formula	space group	method	bulk modulus [GPa]	experiment
rhombohedral yttrium tantalum carbide (YTaC2)	No. 166	PBEsol	225	-
monoclinic thallium thorium fluoride (TlThF5)	No. 14	r²SCAN	44	-
Ca5SnSe6	C2/m	r2SCAN+rVV10	54	-
cubic magnesium rhodium antimonide (MgRhSb)	No. 216	PET-OMat-S (machine-learned potential)	91	-
rhombohedral lead cadmium tin sulfide (Pb3CdSnS5)	No. 160	PET-OMat-S (machine-learned potential)	56	-
hexagonal zirconium chromium telluride (Zr6CrTe2)	No. 189	r²SCAN	107	-
tetragonal Mn-Co-Al compound MnCo5Al2	No. 139	r²SCAN	190	-
rhombohedral La	No. 166	r²SCAN	24	La (P63/mmc): bulk modulus 24.3 GPa (298 K, isothermal)
orthorhombic Ti-Ga-Al compound Ti12GaAl3	No. 47	r²SCAN	112	-
tetragonal potassium strontium chromium phosphide (KSr2Cr4P4)	No. 107	r2SCAN+rVV10	25	-
tetragonal Cu2PSe4	No. 121	r²SCAN	41	-
delafossite LuAgO2	-	r²SCAN	123	-
tetragonal platinum zinc selenide (Pt5ZnSe)	No. 123	PBEsol	193	-
KZn13	Fm-3c	r²SCAN	77	-
rhombohedral CaSb2Te4	No. 166	r2SCAN+rVV10	32	-
orthorhombic niobium vanadium germanide (NbV2Ge6)	No. 21	r²SCAN	146	-